r2SCAN+U shifted to the HSE06 gap predicts that Rb2LiVCl6 (C2/m) has a 589 nm refractive index along an indicatrix axis inclined at 21° to a of 1.75, a n (E ∥ b, λ = 589 nm) of 1.76 and a n(589 nm) at 40° from c of 1.77.
SevenNet-l3i5 (machine-learned potential) predicts that hexagonal YPdSn (#189) (remark: without LO-TO splitting) has an ω$_{max}$(Γ) of 159 cm⁻¹.